Computed values

With r2SCAN+rVV10, we obtain for a V₂B₃(010) [Cmcm]/MgO(100) [Fm-3m] junction a minimum distance across the interface d_min of 2.10 Å and an interface dipole potential step ΔV of 2.69 eV.
With r2SCAN meta-GGA, we obtain for RuGa₂Al₆ (space group P-62m, #189) an elastic modulus c11 of 206 GPa, an elastic modulus c12 of 77.9 GPa, an elastic modulus c13 of 56.2 GPa, an elastic modulus c33 of 136 GPa and an elastic modulus c44 of 48.9 GPa.
With r2SCAN meta-GGA, we obtain for AcPaNi2Si2 (space group P-3m1) a worst-axis ρ0λ of 54.7 ×10⁻¹⁶ Ω m².
With r2SCAN meta-GGA, we obtain for Sc4P3Se (space group Pm-3m) a formation energy from the elements of -1.8 eV/atom.
Calculations on Ba₂PF (space group P3m1, #156) with r2SCAN+rVV10 yield a formation energy from the elements of -2.3 eV/atom.
Calculations on Li₂IrCl₆ (space group Pnnm, #58) with r2SCAN meta-GGA yield a magnetic moment of 0.1 Bohr magnetons per atom.
Calculations on Rb₂Cu₂ZrSe₄ (space group C2/m, #12) with r2SCAN+rVV10 yield a Bader partial charge averaged over Rb sites of 0.78 e, a Bader partial charge averaged over Cu sites of 0.36 e, a Bader partial charge averaged over Zr sites of 2.03 e and a Bader partial charge averaged over Se sites of -1.08 e.
With r2SCAN meta-GGA, we obtain for Hf₄VSn₃ (space group I4/mcm, #140) a first-neighbor distance r(Sn–Sn) of 2.76 Å, a first-neighbor distance r(V–V) of 2.76 Å, a NN V–Sn separation of 2.81 Å and a NN Hf–Sn separation of 2.92 Å.